Computed values

Ba₃PbSe₄ (space group #221) | PBEsol | density: 5.786 g/cm^3 | average nearest-neighbor distance: 3.225 Å | cell length a: 6.450 Å | average distance between Ba and its 6 nearest neighbours: 3.225 Å | average distance between Pb and its 6 nearest neighbours: 3.225 Å
(SCl₂)(POCl₃) (space group #2) | r2SCAN+D4 | density: 2.08 g/cm^3 | energy above the convex hull of competing phases: 45 meV/atom
Sr₂FeN₂ (space group #139) | r²SCAN | density: 4.64 g/cm^3 | energy above the convex hull of competing phases: 115 meV/atom | cohesive energy of the solid: 4.20 eV/atom | N(EF): 0.62 per eV per atom
Ca₂VO₄ (space group #64) | r2SCAN+U | density: 3.83 g/cm^3 | energy above the convex hull of competing phases: 12 meV/atom
TaMo₂N₃ (space group #189) | PBEsol | density: 11.31 g/cm^3 | average nearest-neighbor distance: 2.180 Å | cell length a: 4.982 Å | length of lattice vector c: 2.834 Å | ⟨dNN⟩ (Mo site, 6-fold coordination): 2.186 Å
CuAlBr₄ (space group #112) | r²SCAN | density: 3.88 g/cm^3 | energy above the convex hull of competing phases: -28 meV/atom | cohesive energy of the solid: 3.12 eV/atom
NaCrS2 (space group Fd-3m) | r²SCAN | density: 3.29 g/cm^3 | energy above the convex hull of competing phases: 30 meV/atom | cohesive energy of the solid: 3.86 eV/atom [experimental value: NaCrS2 (caswellsilverite, R-3m): density = 3.3 g/cm³ (calculated from cell, X-ray)]
ThScAl (space group #139) | r²SCAN | density: 6.47 g/cm^3 | cohesive energy of the solid: 4.77 eV/atom | N(EF): 0.96 per eV per atom